Simulation summary

| Crystal | Space group | Method | Result |
|---|---|---|---|
| Ni6ZnAl8 | R-3 | r2SCAN | magnitude of the Zn quadrupole coupling constant 25.1 MHz; highest Zn NQR frequency 7.52 MHz |
| SrAuZnSn2 | I-4m2 | r2SCAN | magnitude of the Zn quadrupole coupling constant 9.64 MHz; highest Zn NQR frequency 2.89 MHz; zz component of the Sn electric-field-gradient tensor in its principal axis system 6.72 ×10²¹ V/m²; tin electric field gradient (EFG) asymmetry parameter 0.48 |
| rhombohedral PdNi<sub>2</sub>Co | R3m | r2SCAN | magnitude of the Pd quadrupole coupling constant 19.8 MHz; highest Pd NQR frequency 5.94 MHz |
| tetragonal CuNi<sub>6</sub>Ti | P4/mmm | r2SCAN | magnitude of the Cu quadrupole coupling constant 2.38 MHz; highest Cu NQR frequency 1.19 MHz |
| AlMoB MAB phase | - | r2SCAN | magnitude of the Al quadrupole coupling constant 4.28 MHz; highest Al NQR frequency 1.22 MHz; zz component of the B electric-field-gradient tensor in its principal axis system 0.32 ×10²¹ V/m²; boron electric field gradient (EFG) asymmetry parameter 0.62; magnitude of the B quadrupole coupling constant 0.313 MHz; highest B NQR frequency 0.166 MHz |
| chalcopyrite CuGaSe2 | I-42d | r2SCAN | magnitude of the Ga quadrupole coupling constant 1.06 MHz; highest Ga NQR frequency 0.529 MHz; zz component of the Se electric-field-gradient tensor in its principal axis system -17.2 ×10²¹ V/m²; selenium electric field gradient (EFG) asymmetry parameter 0.76 |
| orthorhombic Fe<sub>14</sub>MnV | Cmmm | r2SCAN | magnitude of the Mn quadrupole coupling constant 16.1 MHz; highest Mn NQR frequency 4.36 MHz |
| rhombohedral CuPtNi<sub>2</sub>Sc<sub>4</sub> | R-3m | r2SCAN | magnitude of the Cu quadrupole coupling constant 2.28 MHz; highest Cu NQR frequency 1.14 MHz |
| KNa2In3I6 | C2/m | r2SCAN+rVV10 | magnitude of the Na quadrupole coupling constant 0.645 MHz; highest Na NQR frequency 0.327 MHz |
| tetragonal Zn<sub>2</sub>Co<sub>4</sub>Mn<sub>2</sub>C | I4/mmm | r2SCAN | magnitude of the Co quadrupole coupling constant 50.2 MHz; highest Co NQR frequency 10.3 MHz; zz component of the Zn electric-field-gradient tensor in its principal axis system 0.84 ×10²¹ V/m²; zinc electric field gradient (EFG) asymmetry parameter 0.00; magnitude of the Zn quadrupole coupling constant 2.49 MHz; highest Zn NQR frequency 0.746 MHz |
| tetragonal Sn<sub>2</sub>InMg<sub>2</sub> | P4/mbm | r2SCAN | magnitude of the In quadrupole coupling constant 203 MHz; highest In NQR frequency 33.8 MHz; zz component of the Sn electric-field-gradient tensor in its principal axis system 11.3 ×10²¹ V/m²; tin electric field gradient (EFG) asymmetry parameter 0.81 |
| hexagonal CrTi<sub>2</sub>B<sub>6</sub> | P6/mmm | r2SCAN | magnitude of the Cr quadrupole coupling constant 4.41 MHz; highest Cr NQR frequency 2.21 MHz; zz component of the B electric-field-gradient tensor in its principal axis system -0.42 ×10²¹ V/m²; boron electric field gradient (EFG) asymmetry parameter 0.92; magnitude of the B quadrupole coupling constant 0.409 MHz; highest B NQR frequency 0.231 MHz |
| YbRu4B4 | I41/acd | r2SCAN | magnitude of the B quadrupole coupling constant 0.425 MHz; highest B NQR frequency 0.236 MHz |
| Sr2Cu2Ga3 | C2/m | r2SCAN | magnitude of the Cu quadrupole coupling constant 27.0 MHz; highest Cu NQR frequency 13.8 MHz |
| monoclinic GaLa<sub>2</sub>Ge<sub>6</sub> | C2/m | r2SCAN | magnitude of the Ga quadrupole coupling constant 16.4 MHz; highest Ga NQR frequency 8.34 MHz |
| SrCaCu4 | Immm | r2SCAN | magnitude of the Ca quadrupole coupling constant 1.20 MHz; highest Ca NQR frequency 0.257 MHz; zz component of the Cu electric-field-gradient tensor in its principal axis system 4.16 ×10²¹ V/m²; copper electric field gradient (EFG) asymmetry parameter 0.01; magnitude of the Cu quadrupole coupling constant 22.1 MHz; highest Cu NQR frequency 11.1 MHz |